Computed values

- Sc$_{2}$S$_{3}$ (discandium trisulfide) [P$\bar{1}$, triclinic], holes in the valence band: r²SCAN with spin–orbit coupling thermopower S with 1e+18 carriers/cm³ at 900 K 679 μV/K, thermopower S with 1e+19 carriers/cm³ at 900 K 481 μV/K, thermopower S with 1e+20 carriers/cm³ at 900 K 288 μV/K, thermopower S with 1e+21 carriers/cm³ at 900 K 123 μV/K